Computed values

When Cu3GaTe4 [Pmn21] (start: r²SCAN) is calculated with G0W0@r²SCAN, the lifetime of electrons at 2 eV by G0W0 is 16.2 fs, the inelastic mean free path of electrons at 2 eV by G0W0 is 4.2 nm, the lifetime of holes at 2 eV by G0W0 is 2.1 fs, the inelastic mean free path of holes at 2 eV by G0W0 is 0.2 nm and the inelastic mean free path of electrons at 5 eV by G0W0 is 0.9 nm. We ran G0W0@r²SCAN on In1 Rh3 Y2 [#164] and found that its lifetime of electrons at 2 eV by G0W0 is 7.5 fs, its inelastic mean free path of electrons at 2 eV by G0W0 is 2.0 nm, its inelastic mean free path of electrons at 5 eV by G0W0 is 0.8 nm, its lifetime of holes at 2 eV by G0W0 is 10.3 fs and its inelastic mean free path of holes at 2 eV by G0W0 is 1.6 nm.